Calculated properties

- Ca3In2As4 [Pnnm], holes: r²SCAN+SOC (remark: The undoped crystal's own electrons and holes change the coefficient by 10 μV/K or more up to 10¹⁸ per cm³ at 900 K, and the second set's often at heavier doping and lower temperature too. Those values hang on the gap, and on giving electrons and holes the same relaxation time. r2SCAN usually makes a gap too narrow. HSE06 gives these bands a gap of 0.82 eV) largest ratio of power factor to scattering time at 300 K 2.8 ×10¹⁰ W/(m K² s), largest ratio of power factor to scattering time at 600 K 9.2 ×10¹⁰ W/(m K² s), largest ratio of power factor to scattering time at 900 K 18 ×10¹⁰ W/(m K² s)
- RbEuW2O8 [C2/c]: r2SCAN convex hull distance ΔE_hull 0.0 meV/atom, cohesive energy E_c 6.08 eV atom⁻¹, ρ 7.38 g/cc, formation energy E_f calculated with spin–orbit coupling (SOC) -2.614 eV atom⁻¹
- Sr2PtAl2Ga [P-6m2]: MACE-MPA-0 (machine-learned potential) minimum optical phonon frequency ω_min at the Γ point (imaginary modes negative) 57.90 cm-1
- RbVN2 [C2/c]: r²SCAN+rVV10 weighted surface energy γ̄ (Wulff shape) 0.62 J/m^2, Wulff area fraction of the main facet family 64 %, equilibrium morphology flatness 4.09, elongation of the crystal's equilibrium form 1.18, sphericity of the equilibrium crystal shape 0.67, formation energy ΔE_f for a 5 nm crystallite -0.837 eV atom⁻¹